Simulation summary

Formula; Symmetry; Method; Remark; Result
Sr2MgWN4; Pmmn, No. 59; DFT (r2SCAN); -; "cell volume 260.0 Å³; number of atoms in the cell 16"
TlCuVO4; Pna21, No. 33; r2SCAN+U; -; "cell volume 448.8 Å³; number of atoms in the cell 28"
α-germanium monosulfide; -; r2SCAN+rVV10; -; "cell volume 168.6 Å³; number of atoms in the cell 8"
AuCuInGaSe4; I-4; PBE0; -; cell volume (Z = 2) 394.3 Å³
zirconium dichloride; Fmm2, No. 42; DFT-LDA; -; "cell volume 244.1 Å³; number of formula units Z 4"
BeAg2SnTe3S; P1, No. 1; PET-OMat-S (machine-learned potential); -; "cell volume 227.0 Å³; number of formula units Z 1"
B2NAs; P-6m2, No. 187; r2SCAN+rVV10; -; "cell volume 54.07 Å³; number of formula units Z 1"
inverse perovskite Ba3PbO; -; SevenNet-l3i5 (machine-learned potential); -; "cell volume (Z = 1) 171.5 Å³; volume per atom 34.29 Å³"
SnSi3O8; C2, No. 5; CHGNet 0.3.0+D3(BJ) (machine-learned potential); -; "cell volume 334.2 Å³; number of atoms in the cell 24"
Cs4CrS4; I-42m; MACE-MPA-0+D3(BJ) (machine-learned potential); -; "cell volume (Z = 2) 653.0 Å³; volume per atom 36.28 Å³"
Ni4Co8PdPt3; P3m1, No. 156; DFT (PBEsol); -; "cell volume 189.4 Å³; number of atoms in the cell 16; volume per atom 11.83 Å³"
Au12Zn3Sn; P4/mmm, No. 123; PET-OMAD-S (machine-learned potential); -; cell volume (Z = 1) 267.8 Å³
PdPtNi2Si4; Pm, No. 6; DFT-LDA; -; "cell volume 104.6 Å³; number of atoms in the cell 8; volume per atom 13.08 Å³"
Ti6MoIr; I4/mmm, No. 139; DFT (r2SCAN); -; "cell volume 255.5 Å³; number of atoms in the cell 16; volume per atom 15.97 Å³"
NiCo2S4; P4122; DFT (r2SCAN); -; "cell volume (28 atoms) 422.5 Å³; volume per atom 15.09 Å³"
rock-salt SrS; Fm-3m; DFT (PBEsol); -; "cell volume 212.6 Å³; number of atoms in the cell 8"
MnPSe3; R-3; DFT (PBEsol); -; "cell volume (hexagonal axes, Z = 6) 683.7 Å³; volume per atom 22.79 Å³"
Fr4SeCl2; Cmmm; DFT (r2SCAN); -; "cell volume 758.4 Å³; number of atoms in the cell 14"
Ba2CuRuO6; I4/mmm, No. 139; DFT (r2SCAN); -; "cell volume 262.6 Å³; number of formula units Z 2; volume per atom 13.13 Å³"
Na2PtSi; I4/mmm, No. 139; r2SCAN+rVV10; -; cell volume (Z = 4) 534.1 Å³
Cu2ZnB2S5; Cm, No. 8; hybrid DFT (HSE06); -; "cell volume (20 atoms) 305.8 Å³; volume per atom 15.29 Å³"
Co3P2O8; P-1, No. 2; hybrid DFT (HSE06); doubtful: the cell isn't fully relaxed; "cell volume 148.2 Å³; number of formula units Z 1; volume per atom 11.40 Å³"
Fe3IrO6; Ia-3, No. 206; hybrid DFT (HSE06); -; "cell volume 839.2 Å³; number of formula units Z 8; volume per atom 10.49 Å³"
Ta4CoAl7; Imm2, No. 44; MACE-MPA-0 (machine-learned potential); -; "cell volume 374.3 Å³; number of atoms in the cell 24; volume per atom 15.60 Å³"
YAlSc8Ga2N12; C2/m, No. 12; PET-OMat-S (machine-learned potential); -; cell volume (48 atoms) 543.6 Å³
Al5PAs4; Imm2, No. 44; DFT (PBEsol); -; cell volume (20 atoms) 448.1 Å³
Ti3Cu2Al; Fd-3m, No. 227; DFT (r2SCAN); -; "cell volume 1440 Å³; number of atoms in the cell 96; volume per atom 15.00 Å³"
L21 ScPd2In; -; DFT-LDA; -; "cell volume 263.9 Å³; number of formula units Z 4"
silver(II,III) oxide; P21/c, No. 14; MACE-MPA-0 (machine-learned potential); -; "cell volume 192.0 Å³; number of formula units Z 2"
Ca2Ir4ZnAs3; P-4m2; DFT (r2SCAN); -; "cell volume 177.0 Å³; number of formula units Z 1"
U2Ir3Ga; P63/mmc, No. 194; DFT (r2SCAN); -; "cell volume 210.6 Å³; number of formula units Z 2"
CoNi3SiGe; P3m1, No. 156; DFT (r2SCAN); -; cell volume (6 atoms) 65.86 Å³